Computed values

anisotropic Eliashberg theory in PBEsol predicts that LiRhIn₂ (Fm3̄m, no. 225) has an anisotropic Eliashberg Tc of 0.0 K.

anisotropic Eliashberg theory in PBEsol gives LiMg2Tl (Fm-3m) an anisotropic Eliashberg Tc of 0.7 K.

anisotropic Eliashberg theory in PBEsol gives LaNi (Cmcm) an anisotropic Eliashberg Tc of 1.4 K.

anisotropic Eliashberg theory in PBEsol gives LiTaB₄ (P6/mmm, no. 191) an anisotropic Eliashberg Tc of 0.0 K.

anisotropic Eliashberg theory in PBEsol predicts that LaY (I41/amd) has an anisotropic Eliashberg Tc of 9.7 K. In experiments on LaY (phase not stated), the superconducting temperature is 1.7 K.

anisotropic Eliashberg theory in PBEsol predicts that La₃Si₄ (Immm, no. 71) has an anisotropic Eliashberg Tc of 3.3 K.

anisotropic Eliashberg theory in PBEsol predicts that Th2Au (I4/mcm) has an anisotropic Eliashberg Tc of 3.4 K. Experimentally, Th2Au (I4/mcm) has a superconducting temperature of 3.08 K.

anisotropic Eliashberg theory in PBEsol gives Lu₄RuOs (Cmmm, no. 65) an anisotropic Eliashberg Tc of 0.0 K.

anisotropic Eliashberg theory in PBEsol gives CeCo₂B₂C (I4/mmm, no. 139) an anisotropic Eliashberg Tc of 0.0 K.

anisotropic Eliashberg theory in PBEsol gives ZrRu₂Si₂ (I4/mmm, no. 139) an anisotropic Eliashberg Tc of 0.5 K.

anisotropic Eliashberg theory in PBEsol gives L21 ScCu₂Al an anisotropic Eliashberg Tc of 0.0 K.

anisotropic Eliashberg theory in PBEsol gives Tl₃Sb (R3̄c, no. 167) an anisotropic Eliashberg Tc of 2.9 K.

anisotropic Eliashberg theory in PBEsol predicts that NaTl-type LiCd (Fd3̄m, no. 227) has an anisotropic Eliashberg Tc of 0.2 K.

anisotropic Eliashberg theory in PBEsol predicts that NaAuSi (Imm2, no. 44) has an anisotropic Eliashberg Tc of 0.0 K.

anisotropic Eliashberg theory in PBEsol predicts that CaBeSi (P-6m2) has an anisotropic Eliashberg Tc of 1.0 K.

anisotropic Eliashberg theory in PBEsol gives cubic Laves phase NbBe₂ an anisotropic Eliashberg Tc of 0.1 K. In experiments on it, the superconducting temperature is 2.15 K (cubic).

anisotropic Eliashberg theory in PBEsol predicts that B2 ScIr has an anisotropic Eliashberg Tc of 0.0 K.

anisotropic Eliashberg theory in PBEsol gives NaIn₂Sn (P4/mmm, no. 123) an anisotropic Eliashberg Tc of 2.3 K.

anisotropic Eliashberg theory in PBEsol predicts that Y3GaN (Pm-3m) has an anisotropic Eliashberg Tc of 0.0 K.

anisotropic Eliashberg theory in PBEsol predicts that BaPdSi (P2₁3, no. 198) has an anisotropic Eliashberg Tc of 0.0 K.

anisotropic Eliashberg theory in PBEsol gives Sn4P3S (Pm-3m) an anisotropic Eliashberg Tc of 4.2 K.

anisotropic Eliashberg theory in PBEsol predicts that CsCl-type LiHg (Pm3̄m, no. 221) has an anisotropic Eliashberg Tc of 0.9 K.

anisotropic Eliashberg theory in PBEsol gives La2Te (I4/mmm) an anisotropic Eliashberg Tc of 3.1 K.

anisotropic Eliashberg theory in PBEsol predicts that AuGa2 (Fm-3m) has an anisotropic Eliashberg Tc of 0.8 K. Measurements on it find a superconducting temperature of 1.12 K (C1).